Simulation summary

monoclinic CoPdB<sub>2</sub> (cobalt palladium boride) (P2<sub>1</sub>/c) ((2+2) SL) was studied in PBEsol+DMFT, where its γ<sub>el</sub> equals 7.172 mJ/(mol K²).
Within PBEsol+DMFT, orthorhombic Co-Mo compound CoMo<sub>3</sub> (Immm) (uniaxial [001] strain of -0.5%) is found to have a γ<sub>el</sub> of 23.864 mJ/(mol K²).